Computed values

compound	space group	functional	result
C10H18BaN2O18	C2/m	r2SCAN+rVV10 shifted to the HSE06 gap	refractive index at 589 nm (nearly perpendicular to the bc plane) 1.49; refractive index at 589 nm (at 3° from c) 1.62; refractive index at 589 nm (along b) 1.73
Rb2NdSmS4	No. 10	r2SCAN+rVV10 shifted to the HSE06 gap	refractive index at 589 nm (perpendicular to the ab plane) 2.18; refractive index at 589 nm (along b) 2.31; refractive index at 589 nm (along a) 2.31
SrInAlS4	No. 63	r2SCAN+rVV10 shifted to the HSE06 gap	refractive index at 589 nm (along a) 2.14; refractive index at 589 nm (along b) 2.24; refractive index at 589 nm (along c) 2.26
C8H18Cl2N2O2Zn	No. 2	r2SCAN+rVV10 shifted to the HSE06 gap	refractive index at 589 nm (at 34° from a) 1.60; refractive index at 589 nm (at 51° from b) 1.63; refractive index at 589 nm (at 43° from b) 1.65
ZnGeF4	P-1	r2SCAN+rVV10 shifted to the HSE06 gap	refractive index at 589 nm (at 52° from c) 1.66; refractive index at 589 nm (at 32° from a) 1.69; refractive index at 589 nm (at 28° from b) 1.73
NiV(BO3)2	No. 2	r2SCAN+U shifted to the HSE06 gap	refractive index at 589 nm (at 47° from c) 2.14; refractive index at 589 nm (at 28° from b) 2.21; refractive index at 589 nm (at 18° from a) 2.25
Bi2FeHfO6	No. 14	r2SCAN+U shifted to the HSE06 gap	refractive index at 589 nm (along b) 2.48; refractive index at 589 nm (at 24° from c) 2.50; refractive index at 589 nm (at 11° from a) 2.54
BiGaGeO5	No. 15	r2SCAN shifted to the HSE06 gap+SOC	refractive index at 589 nm (at 16° from a) 2.18; refractive index at 589 nm (at 39° from c) 2.23; refractive index at 589 nm (along b) 2.23